Calculated properties

r2SCAN+U run on NaYbMnO3 (Cmcm, No. 63) finished: hole mass (along a) = 4.9 m_e, hole mass (along b) = 6.9 m_e, hole mass (along c) = 7.3 m_e
r2SCAN run on VCu2Zn (Pmma, No. 51) finished: formation energy = 0.0 eV/atom